Calculated properties

Task: estimate the PET-MAD, harmonic, at constant volume, on a structure that the potential relaxed and DFT didn't result for InMo3N5 (P3m1).
Answer: harmonic heat capacity at 298 K by a learned potential 159.3 J/(mol K)

Q: What does PET-OMAD-S (machine-learned potential) give for RuSn (Pm-3m)?
A: The average linear thermal expansion coefficient at room temperature is 10.56 ppm/K, the Grüneisen parameter at room temperature is 2.275, the Cp at room temperature is 48.72 J/(mol K) and the 298.15 K entropy is 69.60 J/(mol K).

Q: What does DFT-r2SCAN give for rocksalt MgO?
A: The CV at 50 K is 0.8 J/(mol K), the CV at 100 K is 7.8 J/(mol K), the CV at 200 K is 26.4 J/(mol K), the CV at 298 K is 36.6 J/(mol K), the CV at 600 K is 46.0 J/(mol K) and the CV at 1000 K is 48.4 J/(mol K).
When MgO (Fm-3m) is measured, the heat capacity is 37.2 J/(mol K) (periclase, 298 K).

Task: estimate the PBEsol+DMFT result for Zr2RuIn (P4/mmm, no. 123).
Answer: electronic heat capacity coefficient 8.116 mJ/(mol K²)

Task: estimate the DFT-r2SCAN result for TaMn2B4 (Immm).
Answer: CV at 50 K 7.7 J/(mol K), CV at 100 K 36.4 J/(mol K), CV at 200 K 85.4 J/(mol K), CV at 298 K 117.6 J/(mol K), CV at 600 K 156.1 J/(mol K) and CV at 1000 K 167.3 J/(mol K)

Task: estimate the DFT-r2SCAN result for PdSi3As2 (P1, no. 1).
Answer: energy above hull (E_hull) 83 meV/atom, E_coh per atom 4.14 eV/atom, N(EF) 0.016 per eV per atom, unenhanced Sommerfeld coefficient γ 0.24 mJ/(mol K²) and ρ_calc 5.05 g/cm³

Q: What does DFT-r2SCAN give for Nb5Cr4Fe (P4/mmm)?
A: The energy above hull (E_hull) is 144 meV/atom, the E_coh per atom is 4.94 eV/atom, the N(EF) is 0.72 per eV per atom, the unenhanced Sommerfeld coefficient γ is 16.9 mJ/(mol K²) and the ρ_calc is 8.16 g/cm³.

Task: estimate the DFT-r2SCAN result for NaBN2H6 (P2_1/c, no. 14).
Answer: phonon entropy Sph(50 K) 10 J/(mol K), phonon entropy Sph(100 K) 34 J/(mol K), phonon entropy Sph(200 K) 79 J/(mol K), phonon entropy Sph(298 K) 115 J/(mol K), phonon entropy Sph(600 K) 205 J/(mol K) and phonon entropy Sph(1000 K) 294 J/(mol K)

Q: What does DFT-r2SCAN give for Sc3Pt4Sn4 (Immm, no. 71)?
A: The energy above hull (E_hull) is 223 meV/atom, the E_coh per atom is 5.14 eV/atom, the N(EF) is 0.41 per eV per atom, the unenhanced Sommerfeld coefficient γ is 10.7 mJ/(mol K²), the ρ_calc is 10.42 g/cm³ and the ΔHf (incl. SOC) is -0.771 eV/atom.

Task: estimate the PBEsol+DMFT result for Co2PtAl3 (P3m1, no. 156).
Answer: electronic heat capacity coefficient 67.50 mJ/(mol K²)

Q: What does PBEsol+DMFT give for Ta2VFe3 (P6_3/mmc, no. 194)?
A: The electronic heat capacity coefficient is 29.532 mJ/(mol K²).

Q: What does DFT-r2SCAN give for TaCoAu (Cmcm, no. 63)?
A: The energy above hull (E_hull) is 71 meV/atom, the E_coh per atom is 5.44 eV/atom, the N(EF) is 0.37 per eV per atom, the unenhanced Sommerfeld coefficient γ is 2.64 mJ/(mol K²), the ρ_calc is 15.86 g/cm³ and the ΔHf (incl. SOC) is -0.082 eV/atom.